Calculated properties

## SmAgSe2 in P-421m
r²SCAN results
remark: 4f moments left out
magnetic moment: 0.00 μB/formula unit

## TiWMoCo in Imm2
PBEsol results
remark: another spin order may be lower
magnetic moment: 0.97 μB/formula unit

## FeCo3 in Pmm2
PBE results
remark: another spin order may be lower
magnetic moment: 7.07 μB/formula unit

## RbPu2F7 in Cmmm
r²SCAN+U results
magnetic moment: 0.00 μB/formula unit

## ErNi2Si2 in I4/mmm
r²SCAN results
remark: 4f moments left out
magnetic moment: 0.00 μB/formula unit

## ErPdGa2 in Cmcm
PBE results
remark: 4f moments left out
magnetic moment: 0.00 μB/formula unit

## TiVSiC in P-3m1
r²SCAN results
magnetic moment: 0.00 μB/formula unit

## Pb2SnRuO6 in P4/mmm
LDA results
remark: another spin order may be lower
magnetic moment: 0.96 μB/formula unit

## LiVO3 in Pnma
r²SCAN+rVV10 results
magnetic moment: 0.00 μB/formula unit

## CuW3O9 in P4/mmm
r²SCAN results
remark: the magnetic order is undecided
magnetic moment: 0.43 μB/formula unit

## Ca3C16IBr in R3m
r²SCAN+rVV10 results
magnetic moment: 0.00 μB/formula unit

## Na2MnBr2Cl2 in Pmm2
SCAN results
remark: another spin order may be lower
magnetic moment: 5.00 μB/formula unit